Computed values

r2SCAN predicts that orthorhombic NbTa2 in Fmmm has a unit-cell volume of 216.5 Å³ and a number of atoms in the cell of 12.
PBEsol predicts that β-PbO in Pbcm has a unit-cell volume (Z = 4) of 155.1 Å³ and a volume per atom of 19.39 Å³.
PBE+D3(BJ) predicts that Zr2S3Te in P3m1 has a unit-cell volume of 142.2 Å³ and a number of atoms in the cell of 6.
PBEsol predicts that cubic AuMg2As in Fm-3m has a unit-cell volume (Z = 4) of 293.0 Å³.
r2SCAN gives hexagonal SnCdCa in P-62m a unit-cell volume of 238.3 Å³, a number of formula units Z of 3 and a volume per atom of 26.48 Å³.
PBE predicts that rutile TiO2 in P42/mnm has a unit-cell volume of 63.98 Å³, a number of atoms in the cell of 6 and a volume per atom of 10.66 Å³.
SevenNet-l3i5 (machine-learned potential) predicts that rhombohedral In2Lu2S in R-3m has a unit-cell volume (hexagonal axes) of 364.7 Å³ and a number of formula units Z of 3.
optB88-vdW predicts that tetragonal CuAg4 in I4/mmm has a unit-cell volume of 164.1 Å³ and a number of atoms in the cell of 10.